First-principles data

* Ba$_2$PtCuAl$_4$ (Amm2): r²SCAN energy above the convex hull 7 meV per atom, cohesive energy (E$_{coh}$) 4.08 eV/atom, electronic DOS g(E$_F$) 0.50 per eV per atom, bare Sommerfeld coefficient 9.44 mJ/(mol K²), density ρ 5.52 g/cm^3, formation enthalpy with spin-orbit coupling -0.576 eV/atom
* CsKAu$_2$Te$_2$ (P$\bar{3}$m1): r2SCAN+rVV10 energy above the convex hull 12 meV per atom, cohesive energy (E$_{coh}$) 3.14 eV/atom, electronic DOS g(E$_F$) 0.019 per eV per atom, bare Sommerfeld coefficient 0.30 mJ/(mol K²), density ρ 6.89 g/cm^3, formation enthalpy with spin-orbit coupling -0.735 eV/atom
* Mo$_2$MnB$_2$ (Immm): r²SCAN energy above the convex hull 70 meV per atom, cohesive energy (E$_{coh}$) 5.80 eV/atom, electronic DOS g(E$_F$) 0.46 per eV per atom, bare Sommerfeld coefficient 5.45 mJ/(mol K²), density ρ 8.44 g/cm^3
* Cr$_2$PtPdNi$_2$ (P4/mmm): PBEsol+DMFT (remark: not the ground state) γ 37.296 mJ/(mol K²)
* Ba$_2$PdZn$_3$ (Fmmm): r²SCAN energy above the convex hull 39 meV per atom, cohesive energy (E$_{coh}$) 2.46 eV/atom, electronic DOS g(E$_F$) 0.55 per eV per atom, bare Sommerfeld coefficient 7.80 mJ/(mol K²), density ρ 5.83 g/cm^3
* Cu9In4 with Sn on 6 of 16 In sites: r²SCAN relative formation volume ΔV$_f$/V$_{elements}$ -9.55 %, formation energy 0.0074 eV/atom, energy relative to competing phases 0.0436 eV/atom
* Zr$_3$PtNiAgAl$_3$ (P$\bar{6}$): PBEsol+DMFT γ 12.222 mJ/(mol K²)
* MgFeF$_5$ (P2$_1$/c): r2SCAN+U S$_{vib}$(50 K) 9.8 J/(mol K), S$_{vib}$(100 K) 39.2 J/(mol K), S$_{vib}$(200 K) 103.6 J/(mol K), S$_{vib}$(298 K) 156.1 J/(mol K), S$_{vib}$(600 K) 266.0 J/(mol K), S$_{vib}$(1000 K) 352.1 J/(mol K)
* WMoTe$_2$S$_2$ (P$\bar{6}$m2): r2SCAN+rVV10 S$_{vib}$(50 K) 16.2 J/(mol K), S$_{vib}$(100 K) 53.4 J/(mol K), S$_{vib}$(200 K) 122.4 J/(mol K), S$_{vib}$(298 K) 174.0 J/(mol K), S$_{vib}$(600 K) 273.0 J/(mol K), S$_{vib}$(1000 K) 348.0 J/(mol K)
* Ti2RuSi2 (Immm), -0.8% biaxial strain in the (001) plane: PBEsol+DMFT γ 8.180 mJ/(mol K²)
* Ba$_2$Sr$_2$Fe$_4$O$_{11}$ (Cmmm): r2SCAN+U constant-volume heat capacity at 50 K 61 J/(mol K), constant-volume heat capacity at 100 K 182 J/(mol K), constant-volume heat capacity at 200 K 336 J/(mol K), constant-volume heat capacity at 298 K 399 J/(mol K), constant-volume heat capacity at 600 K 452 J/(mol K), constant-volume heat capacity at 1000 K 466 J/(mol K)
* Sc$_2$FePdC (P4/mmm): r²SCAN energy above the convex hull 50 meV per atom, cohesive energy (E$_{coh}$) 5.44 eV/atom, electronic DOS g(E$_F$) 0.67 per eV per atom, bare Sommerfeld coefficient 7.85 mJ/(mol K²), density ρ 5.78 g/cm^3
* Ta$_2$WMo (P4mm): PBEsol+DMFT γ 5.544 mJ/(mol K²)
* Cr$_3$Rh$_5$ (Amm2): r²SCAN cohesive energy (E$_{coh}$) 4.86 eV/atom, electronic DOS g(E$_F$) 0.80 per eV per atom, bare Sommerfeld coefficient 15.04 mJ/(mol K²), density ρ 10.28 g/cm^3
* MnSe2 (Cmce): r2SCAN+rVV10 energy above the convex hull 7 meV per atom, cohesive energy (E$_{coh}$) 3.63 eV/atom, electronic DOS g(E$_F$) 0.26 per eV per atom, bare Sommerfeld coefficient 1.86 mJ/(mol K²), density ρ 5.50 g/cm^3
* ZrTiCuAu$_3$ (Imm2): PBEsol+DMFT γ 17.214 mJ/(mol K²)
* CdZnTe$_2$ (R3m): r2SCAN+rVV10, harmonic, at constant volume constant-volume heat capacity at 298 K (r2SCAN, harmonic approximation) 96.8 J/(mol K)
* amorphous Si38Ba35B27 oxynitride with 19% N: r2SCAN+rVV10 (remark: a learned potential made the glass) vibrational entropy (300 K) 2.31 k_B per atom, zero-point energy (ZPE) 92.8 meV per atom
* ZrNbB metallic glass (atomic ratio Zr:Nb:B = 53:22:25): r²SCAN (remark: a learned potential made the glass) electronic DOS g(E$_F$) 0.79 per eV per atom, bare linear-in-T coefficient of the electronic specific heat 2.3 ×10⁻⁴ k_B/K per atom
* a-GeTeS (atomic ratio Ge:Te:S = 8:42:50): r2SCAN+rVV10 (remark: a learned potential made the glass) vibrational entropy (300 K) 4.82 k_B per atom, zero-point energy (ZPE) 30.7 meV per atom
* HfZr$_4$Ru$_5$ (P4/mmm): r²SCAN energy above the convex hull 1 meV per atom, cohesive energy (E$_{coh}$) 6.81 eV/atom, electronic DOS g(E$_F$) 0.26 per eV per atom, bare Sommerfeld coefficient 6.1 mJ/(mol K²), density ρ 10.12 g/cm^3, formation enthalpy with spin-orbit coupling -0.750 eV/atom
* HoRu₂SiC (#63): r²SCAN energy above the convex hull 0.0 meV per atom, electronic DOS g(E$_F$) 0.44 per eV per atom, bare Sommerfeld coefficient 5.15 mJ/(mol K²), density ρ 9.14 g/cm^3
* ScMg$_{11}$Hg (C2/m), element: Sc: r2SCAN, harmonic ratio of upper to lower edge energy of the lowest-energy phonon gap with the r2SCAN meta-GGA (taken as 1 if gapless) 1, r2SCAN ZPE 32.4 meV per atom, harmonic vibrational entropy at 298 K from r2SCAN 432 J/(mol K), centroid of the Sc-projected phonon DOS calculated with r2SCAN 99 cm^-1, r²SCAN average force constant of scandium 27 N/m, RMS displacement of Sc along one axis at 0 K (r2SCAN) 0.0632 Å
* ZrMoMn (Imma): r²SCAN energy above the convex hull 41 meV per atom, cohesive energy (E$_{coh}$) 4.96 eV/atom, electronic DOS g(E$_F$) 0.69 per eV per atom, bare Sommerfeld coefficient 4.89 mJ/(mol K²), density ρ 7.91 g/cm^3
* Ca$_3$Pd$_8$Au (R3m): r²SCAN energy above the convex hull 20 meV per atom, cohesive energy (E$_{coh}$) 4.12 eV/atom, electronic DOS g(E$_F$) 0.59 per eV per atom, bare Sommerfeld coefficient 16.8 mJ/(mol K²), density ρ 8.90 g/cm^3, formation enthalpy with spin-orbit coupling -0.571 eV/atom
* Rh5Ni (P4/mmm): PBEsol+DMFT γ 27.552 mJ/(mol K²)
* CrP$_2$ (C2/m), (100) slab, 7.1 Å film: PBEsol+DMFT γ 5.652 mJ/(mol K²)
* LaCuAl$_3$ (I4mm): r²SCAN S$_{vib}$(50 K) 11.0 J/(mol K), S$_{vib}$(100 K) 42.5 J/(mol K), S$_{vib}$(200 K) 102.5 J/(mol K), S$_{vib}$(298 K) 146.0 J/(mol K), S$_{vib}$(600 K) 229.0 J/(mol K), S$_{vib}$(1000 K) 292.0 J/(mol K)
* a-Si$_{19.1}$Ca$_{10.6}$P$_4$B$_{2.9}$O$_{63.3}$: r2SCAN+rVV10 (remark: a learned potential made the glass) vibrational entropy (300 K) 1.91 k_B per atom, zero-point energy (ZPE) 96.6 meV per atom
* VNi3Pd2 (Cmmm): r²SCAN energy above the convex hull 67 meV per atom, cohesive energy (E$_{coh}$) 4.58 eV/atom, electronic DOS g(E$_F$) 0.87 per eV per atom, bare Sommerfeld coefficient 12.36 mJ/(mol K²), density ρ 9.90 g/cm^3
* LuFeC2 (P4/nmm): PBEsol+DMFT γ 22.604 mJ/(mol K²)
* Li$_3$Zn$_2$ (R$\bar{3}$m): r²SCAN energy above the convex hull 1 meV per atom, cohesive energy (E$_{coh}$) 1.70 eV/atom, electronic DOS g(E$_F$) 0.33 per eV per atom, bare Sommerfeld coefficient 3.85 mJ/(mol K²), density ρ 3.37 g/cm^3